| compound | space group | functional | remark | result |
|---|---|---|---|---|
| Al1 Ti6 Zn1 | Pm-3 | r2SCAN meta-GGA | - | volume of the conventional unit cell 130.3 Å³; number of formula units Z 1; volume per atom 16.28 Å³ |
| Y3ScGa2Se6 | Cm | r2SCAN meta-GGA | - | volume of the conventional unit cell 582.9 Å³; number of atoms in the cell 24 |
| Cd2 Mg1 S3 Te1 Zn1 | Cm | SCAN+rVV10 | - | volume of the conventional unit cell 399.5 Å³; number of atoms in the cell 16 |
| beta′-CuZn | - | SevenNet-l3i5 (machine-learned potential) | - | volume of the conventional unit cell (Z = 1) 25.93 Å³ |
| Ge2 Ir1 Pd1 Sr1 | I-4m2 | HSE06 hybrid DFT | - | volume of the conventional unit cell (Z = 2) 193.1 Å³ |
| Br2 Cu1 Fe1 I2 | P1 | HSE06 hybrid DFT | - | volume of the conventional unit cell (6 atoms) 221.2 Å³ |
| Co2 Cu2 Ni1 | C2/m | HSE06 hybrid DFT | doubtful: it relaxed to a cell whose proportions differ from the given one's by over 8% | volume of the conventional unit cell (10 atoms) 121.6 Å³ |
| Al1 B3 Ca1 O7 | Cmme | r2SCAN meta-GGA | - | volume of the conventional unit cell (Z = 4) 407.5 Å³ |
| Ga1 In6 P2 Sb5 | R3m | r2SCAN meta-GGA | - | volume of the conventional unit cell (hexagonal axes, Z = 3) 1328 Å³ |
| Mg1 O3 Sn2 | P21/m | r²SCAN+rVV10 | - | volume of the conventional unit cell (12 atoms) 208.3 Å³ |
| WMoS4 | C2/m | PET-OMAD-S+D3(BJ) (machine-learned potential) | - | volume of the conventional unit cell 393.7 Å³; number of atoms in the cell 24 |
| Lu2CH2 | I-4m2 | DFT (PBEsol) | - | volume of the conventional unit cell (10 atoms) 192.9 Å³ |
| Bi1 Ca1 Sc1 | I4/mmm | r2SCAN meta-GGA | - | volume of the conventional unit cell (Z = 4) 347.6 Å³; volume per atom 28.97 Å³ |
| B1 Eu1 Pt3 | P4mm | r2SCAN meta-GGA | - | volume of the conventional unit cell (5 atoms) 81.20 Å³ |
| Co1 Ir1 Ru1 Si6 | I4mm | DFT (PBE) | - | volume of the conventional unit cell 261.3 Å³; number of atoms in the cell 18; volume per atom 14.52 Å³ |
| α-magnesium bismuthide | P-3m1 | AM05 | - | volume of the conventional unit cell (Z = 1) 138.6 Å³ |
| Ag1 Al1 F1 N1 | P3m1 | PBE+D3(BJ) | - | volume of the conventional unit cell 62.30 Å³; number of formula units Z 1 |
| LiBiTe2O8 | C2/c | r2SCAN meta-GGA | - | volume of the conventional unit cell (48 atoms) 576.0 Å³; volume per atom 12.00 Å³ |
| Ag1 Cu3 O4 | Cmmm | DFT (PBEsol) | - | volume of the conventional unit cell (16 atoms) 184.6 Å³ |
| LaSc2O4 | Cmcm | r2SCAN meta-GGA | - | volume of the conventional unit cell 358.1 Å³; number of atoms in the cell 28; volume per atom 12.79 Å³ |
| Na2CdSiSe2S2 | C2 | PET-OMAD-S (machine-learned potential) | - | volume of the conventional unit cell (Z = 2) 348.4 Å³ |
| Hf1 Pd2 Sb6 Ta3 | Fmm2 | PET-MAD-S 1.6 (machine-learned potential) | - | volume of the conventional unit cell 1000 Å³; number of atoms in the cell 48; volume per atom 20.84 Å³ |
| YAgZn2 | Cmcm | r2SCAN meta-GGA | - | volume of the conventional unit cell 303.5 Å³; number of atoms in the cell 16; volume per atom 18.97 Å³ |
| Li2PbGeSe4 | I-42m | DFT (PBEsol) | - | volume of the conventional unit cell 371.5 Å³; number of formula units Z 2 |